Computed values

r²SCAN+U gives Ca2MnO6Rh (space group C2/m) an energy above the ground-state hull of 61 meV atom⁻¹, a DOS(E_F) of 0.37 per eV per atom, a γ_band of 8.8 mJ/(mol K²) and a calculated density of 5.10 g/cc.

r²SCAN predicts that Co5Si3Y (space group P63/m) has an energy above the ground-state hull of 40 meV atom⁻¹, an E_coh of 5.13 eV atom⁻¹, a DOS(E_F) of 0.59 per eV per atom, a γ_band of 12.42 mJ/(mol K²) and a calculated density of 6.89 g/cc.

r²SCAN gives Sr6NiAu2 (space group R-3) an energy above the ground-state hull of 87 meV atom⁻¹, an E_coh of 2.80 eV atom⁻¹, a DOS(E_F) of 0.59 per eV per atom, a γ_band of 12.51 mJ/(mol K²), a calculated density of 4.48 g/cc and a formation energy per atom including spin-orbit coupling of -0.320 eV atom⁻¹.

PBEsol+DMFT predicts that AgMo3 (space group Pm-3n) has an electronic specific heat coefficient of 7.380 mJ/(mol K²).